MnCmGeO5 (P-1) by HSE => calculated minimum direct band gap 3.04 eV, calculated SOC-corrected band gap 2.83 eV
Heusler Ru2TaAl (Fm-3m) by r²SCAN => ρ_calc 11.73 g/cc, decomposition energy (negative if stable) -205 meV/atom, E_coh 6.87 eV/atom
rock salt scandium antimonide by r²SCAN => plasma energy ħω_p 2.6 eV, RMS Fermi speed 0.69 ×10⁶ m/s, D(EF) including both spins 0.14 per eV per atom, electron-phonon coupling strength 0.10, transport electron-phonon coupling constant 0.10, phonon energy at 50% of the integrated transport EPC strength λtr 25 meV
tantala (Ta2O5) (Pmma), n-type conduction by HSE06 with spin–orbit coupling => maximum PF/τ at 300 K 7.2 ×10¹⁰ W/(m K² s), maximum PF/τ at 600 K 23 ×10¹⁰ W/(m K² s), maximum PF/τ at 900 K 43 ×10¹⁰ W/(m K² s)
BaCa2As2O8 (R-3) by r²SCAN => E above hull 19 meV/atom, E_coh 5.15 eV/atom, ρ_calc 4.68 g/cc
ernstburkeite (C2H30MgO18S2) by r2SCAN+rVV10 => E above hull 37 meV/atom, E_coh 3.81 eV/atom, ρ_calc 1.45 g/cc
ZnEuAsF (P4/nmm) by r2SCAN shifted to the HSE06 gap => calculated optical absorption onset relative to Eg 0.08 eV, photon energy at which the direct absorption coefficient reaches 10 μm⁻¹ 1.69 eV, linear absorption coefficient (direct transitions, 589 nm) 8.5 per μm, ideal solar cell efficiency for a 0.5 μm thick absorber with direct absorption only 31.0 %
La7GdO12 (lanthanum gadolinium oxide) (I212121) by r²SCAN => specific heat at constant volume at 298 K 0.326 kJ/(kg K)